First-principles data

Formula & Space group & Method & Result \\
\hline
TiO2 & Pnma & PBEsol & volume of the conventional unit cell (12 atoms) 198.5 Å³; volume per atom 16.54 Å³ \\
Zr2Co2Sn & Cmmm & r2SCAN & volume of the conventional unit cell 174.2 Å³; number of formula units Z 2 \\
V4MoIr5 & P4/mmm & r2SCAN & volume of the conventional unit cell 138.5 Å³; number of atoms in the cell 10 \\
Sr2U3S8 & C2/m & r²SCAN+rVV10 & volume of the conventional unit cell (26 atoms) 750.1 Å³ \\
Ba2ScTaO6 & P4/mmm & LDA & volume of the conventional unit cell (Z = 1) 135.9 Å³ \\
Hg6ZnCd5Se4Te8 & Fmm2 & Stillinger-Weber (force field) & volume of the conventional unit cell (96 atoms) 2999 Å³ \\
MgGa2TiO6 & Pna21 & r2SCAN & volume of the conventional unit cell (40 atoms) 418.4 Å³; volume per atom 10.46 Å³ \\
HfPtAl & P-62m & r2SCAN & volume of the conventional unit cell 156.5 Å³; number of atoms in the cell 9 \\
MgY3N & Pm-3m & HSE06 & volume of the conventional unit cell (5 atoms) 116.2 Å³ \\
PrSCl & P4/nmm & PET-OMat-S (machine-learned potential) & volume of the conventional unit cell 140.0 Å³; number of formula units Z 2 \\
chernovite-(Y) (YAsO4) & - & SevenNet-l3i5 (machine-learned potential) & volume of the conventional unit cell 327.4 Å³; number of atoms in the cell 24 \\
Rb2Te5 & C2/m & PBEsol & volume of the conventional unit cell (14 atoms) 530.3 Å³ \\
K2GeAs2 & Ibam & PBEsol & volume of the conventional unit cell 605.0 Å³; number of atoms in the cell 20; volume per atom 30.25 Å³ \\
LiAgO2 & Imm2 & r2SCAN & volume of the conventional unit cell 98.64 Å³; number of atoms in the cell 8; volume per atom 12.33 Å³ \\
B2 CoGa & Pm-3m & PBEsol & volume of the conventional unit cell (Z = 1) 22.92 Å³; volume per atom 11.46 Å³ \\
cubic CaZrO3 & - & PBEsol & volume of the conventional unit cell (Z = 1) 68.95 Å³ \\